Simulation summary

We ran DFT (r2SCAN) on the Re3Fe–a-SiO2 interface (remark: a learned potential made the glass) and found that its effective work function is 4.362 eV and its work function of the parted electrode is 4.529 eV. When the crystalline Ti3W–a-HfO2 interface, with 4.5 interfacial O atoms per nm² is calculated with DFT (r2SCAN) (remark: a learned potential made the glass; this method failed its lab check), the effective work function is 3.729 eV. We ran DFT (r2SCAN) on the Pb3Ta–a-Al2O3 interface (remark: a learned potential made the glass; this method failed a lab check: effective work function on HfO₂) and found that its effective work function is 4.193 eV. When the Be3Zr–a-HfO2 interface is calculated with DFT (r2SCAN) (remark: a learned potential made the glass; this method failed a lab check: effective work function on HfO₂), the effective work function is 3.60 eV.